SevenNet-0 (machine-learned potential) run on Ba₆PtSnO₂ (space group P4/mmm, tetragonal) finished: unit cell volume = 329.8 Å³, number of atoms in the cell = 10